Simulation summary

According to WC, HfV2C (Cmmm) has a calculated electronic band gap of 0.00 eV.
According to DFT (PBEsol), LaCuCoP2 (I-4m2) has a calculated electronic band gap of 0.00 eV.
At the r2SCAN+rVV10 level, Cs3RbPu2Br9 (C2/m) shows a calculated electronic band gap of 0.00 eV.
At the G0W0 with spin-orbit coupling level, Sr3B2N4 (Pm-3m) shows a calculated electronic band gap of 3.73 eV.